DFT results

Th3Pt4Al4 (Immm, no. 71)
functional: DFT-r2SCAN
ε″ (interband, 3 eV): 16
ε″ (interband, 5 eV): 7.9

LuInAl2O6 (P-3m1, no. 164)
functional: DFT-HSE06
calculated band-gap energy: 4.38 eV